[r2SCAN meta-GGA] cubic VCo (Pm-3m): optical absorption per unit volume of a small spherical particle in water between 400 and 700 nm = 7.0 μm²/μm³, optical absorption per unit volume of a small spherical particle in water between 700 and 1350 nm = 3.9 μm²/μm³
[r2SCAN meta-GGA] tetragonal Hf₂InAl (P4/mmm): optical absorption per unit volume of a small spherical particle in water between 400 and 700 nm = 15 μm²/μm³, optical absorption per unit volume of a small spherical particle in water between 700 and 1350 nm = 7.4 μm²/μm³
[r2SCAN meta-GGA] rhombohedral Sr₃Re₂O₉ (R-3m): optical absorption per unit volume of a small spherical particle in water between 400 and 700 nm = 0.72 μm²/μm³, optical absorption per unit volume of a small spherical particle in water between 700 and 1350 nm = 29 μm²/μm³
[r2SCAN meta-GGA] cubic CrMnPtZn (F-43m): optical absorption per unit volume of a small spherical particle in water between 400 and 700 nm = 15 μm²/μm³, optical absorption per unit volume of a small spherical particle in water between 700 and 1350 nm = 8.1 μm²/μm³
[r2SCAN meta-GGA] rhombohedral La₃Ni₇Ag₂ (R-3m): optical absorption per unit volume of a small spherical particle in water between 400 and 700 nm = 14 μm²/μm³, optical absorption per unit volume of a small spherical particle in water between 700 and 1350 nm = 4.1 μm²/μm³
[r2SCAN meta-GGA] antiperovskite Fe3SnC (Pm-3m): optical absorption per unit volume of a small spherical particle in water between 400 and 700 nm = 12 μm²/μm³, optical absorption per unit volume of a small spherical particle in water between 700 and 1350 nm = 5.8 μm²/μm³
[r2SCAN meta-GGA] BaPt3GeP (Cmcm): optical absorption per unit volume of a small spherical particle in water between 400 and 700 nm = 15 μm²/μm³, optical absorption per unit volume of a small spherical particle in water between 700 and 1350 nm = 5.6 μm²/μm³
[r2SCAN meta-GGA] tetragonal Sr₂Mg₄Au₃Zn (P-4m2): optical absorption per unit volume of a small spherical particle in water between 400 and 700 nm = 27 μm²/μm³, optical absorption per unit volume of a small spherical particle in water between 700 and 1350 nm = 3.2 μm²/μm³
[r2SCAN meta-GGA] tetragonal Sr₂Pt₄CuSn₃ (P-4m2): optical absorption per unit volume of a small spherical particle in water between 400 and 700 nm = 27 μm²/μm³, optical absorption per unit volume of a small spherical particle in water between 700 and 1350 nm = 6.2 μm²/μm³
[r2SCAN meta-GGA] monoclinic Pd₃Ag₂Au (P2₁/m): optical absorption per unit volume of a small spherical particle in water between 400 and 700 nm = 21 μm²/μm³, optical absorption per unit volume of a small spherical particle in water between 700 and 1350 nm = 5.4 μm²/μm³
[r2SCAN meta-GGA] monoclinic Sc₄C₇ (P2₁/c): optical absorption per unit volume of a small spherical particle in water between 400 and 700 nm = 13 μm²/μm³, optical absorption per unit volume of a small spherical particle in water between 700 and 1350 nm = 2.6 μm²/μm³
[r2SCAN meta-GGA] tetragonal Mg₂Pd₅ZnB₂ (P4/mbm): optical absorption per unit volume of a small spherical particle in water between 400 and 700 nm = 27 μm²/μm³, optical absorption per unit volume of a small spherical particle in water between 700 and 1350 nm = 4.2 μm²/μm³
[r2SCAN meta-GGA] tetragonal BaPt₃Ga₄ (P4/mmm): optical absorption per unit volume of a small spherical particle in water between 400 and 700 nm = 23 μm²/μm³, optical absorption per unit volume of a small spherical particle in water between 700 and 1350 nm = 4.3 μm²/μm³
[r²SCAN+rVV10] La6Sb3AsS2 (C2/m): optical absorption per unit volume of a small spherical particle in water between 400 and 700 nm = 12 μm²/μm³, optical absorption per unit volume of a small spherical particle in water between 700 and 1350 nm = 7.6 μm²/μm³
[r2SCAN meta-GGA] tetragonal CaCuZnSi₂ (I-4m2): optical absorption per unit volume of a small spherical particle in water between 400 and 700 nm = 11 μm²/μm³, optical absorption per unit volume of a small spherical particle in water between 700 and 1350 nm = 8.7 μm²/μm³
[r2SCAN meta-GGA] Nb4Ru7Ge6 (Im-3m): optical absorption per unit volume of a small spherical particle in water between 400 and 700 nm = 8.8 μm²/μm³, optical absorption per unit volume of a small spherical particle in water between 700 and 1350 nm = 2.5 μm²/μm³
[r2SCAN meta-GGA] rhombohedral Sc₄PdAg₂Ga (R-3m): optical absorption per unit volume of a small spherical particle in water between 400 and 700 nm = 23 μm²/μm³, optical absorption per unit volume of a small spherical particle in water between 700 and 1350 nm = 10 μm²/μm³
[r²SCAN+rVV10] monoclinic Y₆Te₂S (C2/m): optical absorption per unit volume of a small spherical particle in water between 400 and 700 nm = 23 μm²/μm³, optical absorption per unit volume of a small spherical particle in water between 700 and 1350 nm = 7.3 μm²/μm³
[r2SCAN meta-GGA] orthorhombic Pd₂Pt₂Zn (Immm): optical absorption per unit volume of a small spherical particle in water between 400 and 700 nm = 15 μm²/μm³, optical absorption per unit volume of a small spherical particle in water between 700 and 1350 nm = 3.0 μm²/μm³
[r²SCAN+rVV10] hexagonal BaMo₆Te₃S₃ (P-6): optical absorption per unit volume of a small spherical particle in water between 400 and 700 nm = 6.2 μm²/μm³, optical absorption per unit volume of a small spherical particle in water between 700 and 1350 nm = 1.3 μm²/μm³
[r2SCAN meta-GGA] tetragonal Sr₂Pd₄GeP₃ (P-4m2): optical absorption per unit volume of a small spherical particle in water between 400 and 700 nm = 35 μm²/μm³, optical absorption per unit volume of a small spherical particle in water between 700 and 1350 nm = 6.2 μm²/μm³
[r2SCAN meta-GGA] orthorhombic ThGe₂ (Cmmm): optical absorption per unit volume of a small spherical particle in water between 400 and 700 nm = 13 μm²/μm³, optical absorption per unit volume of a small spherical particle in water between 700 and 1350 nm = 5.1 μm²/μm³
[r2SCAN meta-GGA] orthorhombic Li₂PdPb₂ (Fddd): optical absorption per unit volume of a small spherical particle in water between 400 and 700 nm = 26 μm²/μm³, optical absorption per unit volume of a small spherical particle in water between 700 and 1350 nm = 5.7 μm²/μm³
[r2SCAN meta-GGA] tetragonal Hf₂Ru₅InB₂ (P4/mbm): optical absorption per unit volume of a small spherical particle in water between 400 and 700 nm = 8.9 μm²/μm³, optical absorption per unit volume of a small spherical particle in water between 700 and 1350 nm = 6.2 μm²/μm³